| formula | symmetry | functional | remark | result |
|---|---|---|---|---|
| orthorhombic YNiSn | #62 | r²SCAN | - | total spin moment 0.00 μB/formula unit |
| Lu3Co11B4 | P6/mmm | r²SCAN | - | net magnetic moment 10.56 μB per formula unit |
| MnScO(AsO4) | C2/c | r2SCAN+U | - | net moment per formula unit 0.00 μB |
| tetragonal Fe5Sb4 | #87 | PBEsol | - | total magnetic moment 7.41 μB/formula unit |
| orthorhombic lithium metagermanate | #36 | HSE06+D3 | - | magnetic moment per formula unit 0.00 μB |
| kieserite-type MgSeO4·H2O | #15 | r²SCAN | - | net moment per formula unit 0.00 μB |
| CaGeO3 | Cmcm | r²SCAN | - | total spin moment per formula unit 0.00 μB |
| monoclinic Ba2FeScO5 | #11 | r2SCAN+U | - | net magnetic moment 0.00 μB/formula unit |
| rhombohedral Cr6OsO12 | #148 | PBE+U | another spin order may be lower | magnetic moment 20.01 μB per formula unit |
| Mg2VO3 | Fddd | r2SCAN+U | - | net moment per formula unit 0.00 μB |
| tetragonal ScHfSn | #129 | r²SCAN | - | magnetic moment per formula unit 0.00 μB |
| ZnSnClF3 | R3m | r2SCAN+rVV10 | - | magnetic moment 0.00 μB/formula unit |
| hexagonal KHgAs | #194 | r2SCAN+rVV10 | - | total spin moment per formula unit 0.00 μB |
| monoclinic TiTaB6 | #8 | r²SCAN | - | magnetic moment 0.00 μB/formula unit |
| tetragonal V3Pd2 | #139 | r²SCAN | - | magnetic moment 0.00 μB/formula unit |
| cubic Li2AuBi | #216 | r2SCAN+rVV10 | - | net moment per formula unit 0.00 μB |